First-principles data

cubic TaNb3Ru4Sb4 (P-43m, No. 215) was studied in hybrid DFT (HSE06) (remark: doubtful: it includes the strain energy of another functional's geometry), where its ΔE_mix vs. F-43m TaRuSb and F-43m NbRuSb equals -1.034 meV per atom.